At the r²SCAN+rVV10 level, monoclinic Cu2ICl3 [Pm, No. 6] shows a unit cell volume of 144.7 Å³ and a number of formula units Z of 1.
At the GGA-PBEsol level, tetragonal SrAl2TiO6 [P4/mmm, No. 123] shows a unit cell volume (Z = 1) of 98.05 Å³.
According to PET-OMat-S (machine-learned potential), trigonal Ta3VC2 [P3m1, No. 156] has a unit cell volume of 79.36 Å³ and a number of atoms in the cell of 6.
At the r2SCAN meta-GGA level, rhombohedral Zn2Sn2SeTe3 [R3m, No. 160] shows a unit cell volume (hexagonal axes) of 632.2 Å³ and a number of formula units Z of 3.